DFT results

- Nb2Br3Cl5 (P1): PET-MAD-S 1.6+D3(BJ) (machine-learned potential) unit cell volume (10 atoms) 262.9 Å³
- CoNi6Sn (P-6m2): r²SCAN unit cell volume 93.12 Å³, number of atoms in the cell 8
- face-centered cubic silver: GGA-PBEsol unit cell volume (4 atoms) 67.17 Å³
- Bi$_{2}$(SeO$_{3}$)$_{2}$(SeO$_{4}$) (No. 15): HSE06 unit cell volume 936.6 Å³, number of formula units Z 4
- AlTi$_{2}$Se$_{4}$ (No. 11): r2SCAN+rVV10 unit cell volume 602.3 Å³, number of atoms in the cell 28
- Zr$_{2}$AsP$_{3}$ (No. 129): r²SCAN unit cell volume 208.7 Å³, number of formula units Z 2, volume per atom 17.39 Å³
- MgRh$_{3}$ (No. 44): r²SCAN unit cell volume (Z = 2) 113.0 Å³
- Ta$_{2}$HfSnSe$_{8}$ (No. 12): HSE06+D3(BJ) unit cell volume 552.1 Å³, number of atoms in the cell 24
- La$_{2}$IrS (No. 166): r2SCAN+rVV10 unit cell volume (hexagonal axes) 313.3 Å³, number of formula units Z 3
- SrIr2Si2 (I4/mmm): r²SCAN unit cell volume 178.5 Å³, number of atoms in the cell 10
- HfMoN$_{2}$ (No. 194): HSE06 unit cell volume 85.44 Å³, number of atoms in the cell 8
- In$_{2}$O$_{3}$ (indium oxide) (No. 12): GGA-PBEsol unit cell volume 368.6 Å³, number of formula units Z 6
- CdI$_{2}$ (cadmium iodide) (No. 160): SevenNet-l3i5+D3(BJ) (machine-learned potential) unit cell volume (hexagonal axes) 1917 Å³, number of formula units Z 18
- AlBP$_{2}$ (No. 115): GGA-PBE unit cell volume 64.11 Å³, number of formula units Z 1, volume per atom 16.03 Å³
- Na$_{2}$O (sodium oxide) (No. 194): SevenNet-0 (machine-learned potential) unit cell volume 79.88 Å³, number of formula units Z 2, volume per atom 13.31 Å³
- Rb$_{2}$HfBr$_{6}$ (No. 164): r2SCAN+rVV10 unit cell volume 292.6 Å³, number of atoms in the cell 9
- Ca$_{5}$Sn$_{3}$S$_{11}$ (No. 2): r2SCAN+rVV10 unit cell volume (Z = 2) 960.6 Å³
- Pd$_{3}$Au$_{5}$ (No. 65): r²SCAN unit cell volume 263.8 Å³, number of atoms in the cell 16
- Nb$_{3}$IrN (No. 63): r²SCAN unit cell volume 294.0 Å³, number of formula units Z 4
- YTaN$_{2}$ (No. 166): PET-OMAD-S (machine-learned potential) unit cell volume (hexagonal axes) 143.2 Å³, number of formula units Z 3
- Cs$_{2}$Se$_{3}$ (No. 36): r2SCAN+rVV10 unit cell volume (Z = 4) 740.6 Å³
- NaLi$_{2}$In$_{3}$Rh$_{4}$F$_{24}$ (No. 148): r²SCAN unit cell volume (hexagonal axes, 102 atoms) 1291 Å³
- Li$_{2}$BaP$_{2}$ (No. 69): PET-OMAD-S (machine-learned potential) unit cell volume 385.9 Å³, number of formula units Z 4, volume per atom 19.30 Å³
- Y$_{10}$CdAg (No. 139): LDA unit cell volume 658.3 Å³, number of atoms in the cell 24, volume per atom 27.43 Å³
- Ta2SiB (P63/mmc): SCAN unit cell volume 112.3 Å³, number of atoms in the cell 8
- Mg2HgO3 (C2/m): HSE06 unit cell volume 141.7 Å³, number of atoms in the cell 12
- NiZnSn$_{8}$ (No. 21): PET-OMat-S (machine-learned potential) unit cell volume (20 atoms) 494.5 Å³
- Y6Tl2C (Fm-3m): r²SCAN unit cell volume (36 atoms) 940.0 Å³
- Sr$_{2}$ZnS$_{3}$ (No. 62): r²SCAN unit cell volume 567.6 Å³, number of atoms in the cell 24, volume per atom 23.65 Å³
- LuScFe$_{4}$C$_{4}$ (No. 22): SOGGA11 unit cell volume (40 atoms) 441.1 Å³
- Pt (platinum) (No. 225): GGA-PBE unit cell volume (4 atoms) 62.48 Å³
- HfNbSi (No. 156): PET-MAD-S 1.6 (machine-learned potential) unit cell volume 56.95 Å³, number of atoms in the cell 3